Simulation summary

crystal	space group	functional	result
Gd6BiO12	R-3	r2SCAN	Gd 5d projected DOS at the Fermi level (states/eV per Gd atom) 0.031; Gd 4f projected DOS at the Fermi level (states/eV per Gd atom) 0.14; Bi 6s projected DOS at the Fermi level (states/eV per Bi atom) 0.001; Bi 6p projected DOS at the Fermi level (states/eV per Bi atom) 0.005; O 2p projected DOS at the Fermi level (states/eV per O atom) 0.46
Sr2Cu4GeAs3	P-4m2	r2SCAN	Sr 4d projected DOS at the Fermi level (states/eV per Sr atom) 0.18; Cu 3d projected DOS at the Fermi level (states/eV per Cu atom) 0.18; Ge 4s projected DOS at the Fermi level (states/eV per Ge atom) 0.025; Ge 4p projected DOS at the Fermi level (states/eV per Ge atom) 0.47; As 4s projected DOS at the Fermi level (states/eV per As atom) 0.021; As 4p projected DOS at the Fermi level (states/eV per As atom) 0.44
Ga$_{3}$PdSc$_{4}$	Pmm2	r2SCAN	Sc 3d projected DOS at the Fermi level (states/eV per Sc atom) 0.83; Pd 4d projected DOS at the Fermi level (states/eV per Pd atom) 0.11; Ga 4s projected DOS at the Fermi level (states/eV per Ga atom) 0.015; Ga 4p projected DOS at the Fermi level (states/eV per Ga atom) 0.28
ZnBaSi	P$\bar{6}$m2	r2SCAN	Ba 5d projected DOS at the Fermi level (states/eV per Ba atom) 0.39; Zn 3d projected DOS at the Fermi level (states/eV per Zn atom) 0.003; Si 3p projected DOS at the Fermi level (states/eV per Si atom) 0.17
HgAgTlCl$_{5}$	C2/c	r²SCAN+rVV10	Tl 6s projected DOS at the Fermi level (states/eV per Tl atom) 0.026; Tl 6p projected DOS at the Fermi level (states/eV per Tl atom) 0.004; Ag 4d projected DOS at the Fermi level (states/eV per Ag atom) 0.24; Hg 5d projected DOS at the Fermi level (states/eV per Hg atom) 0.023; Cl 3p projected DOS at the Fermi level (states/eV per Cl atom) 0.12
In$_{3}$La$_{5}$Sr	P$\bar{6}$2m	r2SCAN	Sr 4d projected DOS at the Fermi level (states/eV per Sr atom) 0.14; La 5d projected DOS at the Fermi level (states/eV per La atom) 0.48; La 4f projected DOS at the Fermi level (states/eV per La atom) 0.053; In 5s projected DOS at the Fermi level (states/eV per In atom) 0.010; In 5p projected DOS at the Fermi level (states/eV per In atom) 0.27
Mg$_{4}$Ca	I4/m	r2SCAN	Ca 3d projected DOS at the Fermi level (states/eV per Ca atom) 0.68
Bi$_{2}$Zr$_{3}$HfP$_{2}$	P3m1	r2SCAN	Hf 5d projected DOS at the Fermi level (states/eV per Hf atom) 0.41; Zr 4d projected DOS at the Fermi level (states/eV per Zr atom) 0.45; Bi 6s projected DOS at the Fermi level (states/eV per Bi atom) 0.007; Bi 6p projected DOS at the Fermi level (states/eV per Bi atom) 0.051; P 3p projected DOS at the Fermi level (states/eV per P atom) 0.021
AlTaHfC	P$\bar{6}$m2	r2SCAN	Hf 5d projected DOS at the Fermi level (states/eV per Hf atom) 0.63; Ta 5d projected DOS at the Fermi level (states/eV per Ta atom) 0.39; Al 3p projected DOS at the Fermi level (states/eV per Al atom) 0.15; C 2p projected DOS at the Fermi level (states/eV per C atom) 0.050
Au$_{5}$Ag$_{6}$Cu	Immm	r2SCAN	Cu 3d projected DOS at the Fermi level (states/eV per Cu atom) 0.10; Ag 4d projected DOS at the Fermi level (states/eV per Ag atom) 0.041; Au 5d projected DOS at the Fermi level (states/eV per Au atom) 0.078
FeNi9Pt2	P4/mmm	r2SCAN	Fe 3d projected DOS at the Fermi level (states/eV per Fe atom) 0.25; Ni 3d projected DOS at the Fermi level (states/eV per Ni atom) 0.99; Pt 5d projected DOS at the Fermi level (states/eV per Pt atom) 0.48
Ti4MoC4	I4/m	r2SCAN	Ti 3d projected DOS at the Fermi level (states/eV per Ti atom) 0.49; Mo 4d projected DOS at the Fermi level (states/eV per Mo atom) 1.13; C 2p projected DOS at the Fermi level (states/eV per C atom) 0.11
IrRh$_{6}$Sc	Fm$\bar{3}$m	r2SCAN	Sc 3d projected DOS at the Fermi level (states/eV per Sc atom) 0.14; Rh 4d projected DOS at the Fermi level (states/eV per Rh atom) 0.80; Ir 5d projected DOS at the Fermi level (states/eV per Ir atom) 0.91
In$_{2}$ZnLa$_{4}$	R$\bar{3}$m	r2SCAN	La 5d projected DOS at the Fermi level (states/eV per La atom) 0.88; La 4f projected DOS at the Fermi level (states/eV per La atom) 0.064; Zn 3d projected DOS at the Fermi level (states/eV per Zn atom) 0.004; In 5s projected DOS at the Fermi level (states/eV per In atom) 0.016; In 5p projected DOS at the Fermi level (states/eV per In atom) 0.51
Sn$_{2}$Pt$_{2}$BaLi	P$\bar{3}$m1	r2SCAN	Ba 5d projected DOS at the Fermi level (states/eV per Ba atom) 0.54; Pt 5d projected DOS at the Fermi level (states/eV per Pt atom) 0.32; Sn 5s projected DOS at the Fermi level (states/eV per Sn atom) 0.042; Sn 5p projected DOS at the Fermi level (states/eV per Sn atom) 0.75
Fe$_{2}$La$_{2}$C$_{2}$N	C2/m	r2SCAN	La 5d projected DOS at the Fermi level (states/eV per La atom) 0.22; La 4f projected DOS at the Fermi level (states/eV per La atom) 0.061; Fe 3d projected DOS at the Fermi level (states/eV per Fe atom) 0.40; C 2p projected DOS at the Fermi level (states/eV per C atom) 0.14; N 2p projected DOS at the Fermi level (states/eV per N atom) 0.076
AuAgIrLa$_{2}$	P4/nmm	r2SCAN	La 5d projected DOS at the Fermi level (states/eV per La atom) 0.73; La 4f projected DOS at the Fermi level (states/eV per La atom) 0.073; Ir 5d projected DOS at the Fermi level (states/eV per Ir atom) 0.14; Ag 4d projected DOS at the Fermi level (states/eV per Ag atom) 0.047; Au 5d projected DOS at the Fermi level (states/eV per Au atom) 0.067
Au$_{6}$Pd$_{5}$Mn	Immm	r2SCAN	Mn 3d projected DOS at the Fermi level (states/eV per Mn atom) 0.11; Pd 4d projected DOS at the Fermi level (states/eV per Pd atom) 0.29; Au 5d projected DOS at the Fermi level (states/eV per Au atom) 0.11
Pt$_{2}$Ca$_{3}$	P$\bar{3}$m1	r2SCAN	Ca 3d projected DOS at the Fermi level (states/eV per Ca atom) 0.26; Pt 5d projected DOS at the Fermi level (states/eV per Pt atom) 0.079
RuCoCaAs$_{2}$	I$\bar{4}$m2	r2SCAN	Ca 3d projected DOS at the Fermi level (states/eV per Ca atom) 0.32; Co 3d projected DOS at the Fermi level (states/eV per Co atom) 0.52; Ru 4d projected DOS at the Fermi level (states/eV per Ru atom) 0.46; As 4s projected DOS at the Fermi level (states/eV per As atom) 0.031; As 4p projected DOS at the Fermi level (states/eV per As atom) 0.23
Zr3GaCN	P-3m1	r2SCAN	Zr 4d projected DOS at the Fermi level (states/eV per Zr atom) 0.57; Ga 4s projected DOS at the Fermi level (states/eV per Ga atom) 0.017; Ga 4p projected DOS at the Fermi level (states/eV per Ga atom) 0.19; C 2p projected DOS at the Fermi level (states/eV per C atom) 0.047; N 2p projected DOS at the Fermi level (states/eV per N atom) 0.14
Nb4Zn	Fmmm	r2SCAN	Nb 4d projected DOS at the Fermi level (states/eV per Nb atom) 0.83; Zn 3d projected DOS at the Fermi level (states/eV per Zn atom) 0.017
AgY$_{2}$La	P4mm	r2SCAN	La 5d projected DOS at the Fermi level (states/eV per La atom) 0.99; La 4f projected DOS at the Fermi level (states/eV per La atom) 0.11; Y 4d projected DOS at the Fermi level (states/eV per Y atom) 0.90; Ag 4d projected DOS at the Fermi level (states/eV per Ag atom) 0.057
TlGeVTe$_{3}$	P2$_{1}$/m	r²SCAN+rVV10	Te 5p projected DOS at the Fermi level (states/eV per Te atom) 0.049